1. Ga₃NiCa₃Si₂ (P6̄2m): r²SCAN reflection dip wavelength λ_dip 720 nm, dip reflectivity R_dip 51 %
2. NpSe₂BrCl (P1̄): HSE theoretical smallest direct gap 1.63 eV